{"formula": "PtRh2Ga", "sg": "Cmmm", "xc": "PBEsol+DMFT", "max. long-lived d moment (PM state) [Bohr magnetons]": 0.080, "largest instantaneous d-shell moment m_inst [Bohr magnetons]": 1.233, "mass enhancement factor": 1.116}
{"formula": "intermetallic Sc5Ni", "sg": "C2/m", "case": "at 4 GPa", "xc": "PBEsol+DMFT", "max. long-lived d moment (PM state) [Bohr magnetons]": 0.072, "largest instantaneous d-shell moment m_inst [Bohr magnetons]": 1.022, "mass enhancement factor": 1.030}
{"formula": "WMo3Se6Te2", "sg": "Pm", "case": "point defect Sb_Te (next to 2 Mo and 1 W), 1 of 4 replaced", "xc": "PBEsol+DMFT", "max. long-lived d moment (PM state) [Bohr magnetons]": 0.130, "largest instantaneous d-shell moment m_inst [Bohr magnetons]": 1.769}
{"formula": "zirconium niobium aluminum carbide ZrNbAlC", "sg": "P-3m1", "xc": "PBEsol+DMFT", "max. long-lived d moment (PM state) [Bohr magnetons]": 0.077, "largest instantaneous d-shell moment m_inst [Bohr magnetons]": 1.700, "mass enhancement factor": 1.052}
{"formula": "CrSbF6", "sg": "R-3", "case": "+4.5% shear strain between [1-100] and [0001]", "xc": "PBEsol+DMFT", "max. long-lived d moment (PM state) [Bohr magnetons]": 2.945, "largest instantaneous d-shell moment m_inst [Bohr magnetons]": 3.034}
{"formula": "intermetallic Ni5FeCo4", "sg": "P4/mmm", "xc": "PBEsol+DMFT", "max. long-lived d moment (PM state) [Bohr magnetons]": 2.422, "largest instantaneous d-shell moment m_inst [Bohr magnetons]": 2.679}
{"formula": "HfZr2CoNi2Al3", "sg": "Amm2", "case": "+2% (001) biaxial strain, out-of-plane dimension fixed", "xc": "PBEsol+DMFT", "max. long-lived d moment (PM state) [Bohr magnetons]": 0.140, "largest instantaneous d-shell moment m_inst [Bohr magnetons]": 1.367, "mass enhancement factor": 1.132}
{"formula": "manganese(II) oxide (MnO)", "sg": "Cm", "xc": "PBEsol+DMFT", "max. long-lived d moment (PM state) [Bohr magnetons]": 4.809, "largest instantaneous d-shell moment m_inst [Bohr magnetons]": 4.828}
{"formula": "Hf3Cr2C2N3", "sg": "I4mm", "xc": "PBEsol+DMFT", "max. long-lived d moment (PM state) [Bohr magnetons]": 2.989, "largest instantaneous d-shell moment m_inst [Bohr magnetons]": 3.201}
{"formula": "L12 Fe3Ge", "case": "uniaxial strain ∥ [111]: -2%", "xc": "PBEsol+DMFT", "max. long-lived d moment (PM state) [Bohr magnetons]": 1.711, "largest instantaneous d-shell moment m_inst [Bohr magnetons]": 2.288, "mass enhancement factor": 4.583}
{"formula": "palladium silver selenide Pd5AgSe", "sg": "P4/mmm", "xc": "PBEsol+DMFT", "max. long-lived d moment (PM state) [Bohr magnetons]": 0.026, "largest instantaneous d-shell moment m_inst [Bohr magnetons]": 0.712, "mass enhancement factor": 1.066}
{"formula": "intermetallic Hf2Ti2Al3", "sg": "Cmmm", "xc": "PBEsol+DMFT", "max. long-lived d moment (PM state) [Bohr magnetons]": 0.203, "largest instantaneous d-shell moment m_inst [Bohr magnetons]": 1.634, "mass enhancement factor": 1.147}
{"formula": "silver tin chromium selenide AgSnCrSe3", "sg": "Cmcm", "case": "(0 1 0)-oriented surface, slab thickness = 21.5 Å", "xc": "PBEsol+DMFT", "max. long-lived d moment (PM state) [Bohr magnetons]": 3.250, "largest instantaneous d-shell moment m_inst [Bohr magnetons]": 3.464}
{"formula": "intermetallic LaPdAl", "sg": "Pnma", "xc": "PBEsol+DMFT", "max. long-lived d moment (PM state) [Bohr magnetons]": 0.009, "largest instantaneous d-shell moment m_inst [Bohr magnetons]": 0.755, "mass enhancement factor": 1.004}
{"formula": "MnPtNi4", "sg": "C2/m", "xc": "PBEsol+DMFT", "max. long-lived d moment (PM state) [Bohr magnetons]": 3.494, "largest instantaneous d-shell moment m_inst [Bohr magnetons]": 3.668}
{"formula": "zinc chromium gallium selenide Zn2Cr3GaSe8", "sg": "R-3m", "case": "point defect V_Se^0 (next to 3 Cr and 1 Zn), periodic cell with 28 atoms", "xc": "PBEsol+DMFT", "remark": "not the ground state", "max. long-lived d moment (PM state) [Bohr magnetons]": 3.758, "largest instantaneous d-shell moment m_inst [Bohr magnetons]": 3.901}
{"formula": "tantalum manganese silicide Ta2Mn3Si", "sg": "P63/mmc", "xc": "PBEsol+DMFT", "max. long-lived d moment (PM state) [Bohr magnetons]": 0.898, "largest instantaneous d-shell moment m_inst [Bohr magnetons]": 2.129, "mass enhancement factor": 2.029}
{"formula": "zirconium molybdenum silicide ZrMoSi6", "sg": "P4/mmm", "xc": "PBEsol+DMFT", "max. long-lived d moment (PM state) [Bohr magnetons]": 0.261, "largest instantaneous d-shell moment m_inst [Bohr magnetons]": 1.726, "mass enhancement factor": 1.113}
{"formula": "lithium scandium nickel silicide LiScNiSi", "sg": "F-43m", "case": "+1.2% biaxial strain parallel to (001)", "xc": "PBEsol+DMFT", "max. long-lived d moment (PM state) [Bohr magnetons]": 0.014, "largest instantaneous d-shell moment m_inst [Bohr magnetons]": 0.998}
{"formula": "RuCo4NiIn2", "sg": "R-3m", "xc": "PBEsol+DMFT", "max. long-lived d moment (PM state) [Bohr magnetons]": 1.010, "largest instantaneous d-shell moment m_inst [Bohr magnetons]": 1.656, "mass enhancement factor": 2.919}
{"formula": "intermetallic Ni2CuAl3", "sg": "P-3m1", "xc": "PBEsol+DMFT", "max. long-lived d moment (PM state) [Bohr magnetons]": 0.030, "largest instantaneous d-shell moment m_inst [Bohr magnetons]": 0.922, "mass enhancement factor": 1.099}
{"formula": "barium iron rhodium oxide BaFeRhO6", "sg": "P312", "case": "at 4.5 GPa", "xc": "PBEsol+DMFT", "max. long-lived d moment (PM state) [Bohr magnetons]": 2.256, "largest instantaneous d-shell moment m_inst [Bohr magnetons]": 2.710}
{"formula": "1T-niobium disulfide", "xc": "PBEsol+DMFT", "max. long-lived d moment (PM state) [Bohr magnetons]": 0.148, "largest instantaneous d-shell moment m_inst [Bohr magnetons]": 1.675, "mass enhancement factor": 1.111}
{"formula": "CoRuAl", "sg": "P3m1", "xc": "PBEsol+DMFT", "max. long-lived d moment (PM state) [Bohr magnetons]": 0.859, "largest instantaneous d-shell moment m_inst [Bohr magnetons]": 1.664, "mass enhancement factor": 1.866}
{"formula": "hafnium nickel bismuth antimonide Hf4Ni4Bi3Sb", "sg": "Fmm2", "xc": "PBEsol+DMFT", "max. long-lived d moment (PM state) [Bohr magnetons]": 0.044, "largest instantaneous d-shell moment m_inst [Bohr magnetons]": 1.039, "mass enhancement factor": 1.066}
{"formula": "titanium cobalt phosphide TiCo2P2", "sg": "P-3m1", "xc": "PBEsol+DMFT", "max. long-lived d moment (PM state) [Bohr magnetons]": 0.146, "largest instantaneous d-shell moment m_inst [Bohr magnetons]": 1.607, "mass enhancement factor": 1.255}
{"formula": "L12 MnNi3", "sg": "Pm-3m", "case": "point defect Lu_Mn, 1 of 8 replaced", "xc": "PBEsol+DMFT", "max. long-lived d moment (PM state) [Bohr magnetons]": 3.488, "largest instantaneous d-shell moment m_inst [Bohr magnetons]": 3.659}
{"formula": "scandium bismuth vanadium oxide ScBi3V2O9", "sg": "C2/m", "xc": "PBEsol+DMFT", "max. long-lived d moment (PM state) [Bohr magnetons]": 1.363, "largest instantaneous d-shell moment m_inst [Bohr magnetons]": 1.954, "mass enhancement factor": 2.871}
{"formula": "scandium vanadium nitride ScV2N3", "sg": "Immm", "case": "cell parameters taken from ScTi2N3", "xc": "PBEsol+DMFT", "max. long-lived d moment (PM state) [Bohr magnetons]": 0.726, "largest instantaneous d-shell moment m_inst [Bohr magnetons]": 1.868, "mass enhancement factor": 1.897}
{"formula": "iron silver oxide Fe3Ag3O4", "sg": "R-3m", "case": "cell parameters taken from Ag3Au3O4", "xc": "PBEsol+DMFT", "max. long-lived d moment (PM state) [Bohr magnetons]": 3.691, "largest instantaneous d-shell moment m_inst [Bohr magnetons]": 3.737}
{"formula": "Rb2KPdCl5F", "sg": "Cm", "xc": "PBEsol+DMFT", "max. long-lived d moment (PM state) [Bohr magnetons]": 0.694, "largest instantaneous d-shell moment m_inst [Bohr magnetons]": 1.163}
{"formula": "NbN", "sg": "Fm-3m", "case": "on the lattice of HfN", "xc": "PBEsol+DMFT", "max. long-lived d moment (PM state) [Bohr magnetons]": 0.118, "largest instantaneous d-shell moment m_inst [Bohr magnetons]": 1.604, "mass enhancement factor": 1.134}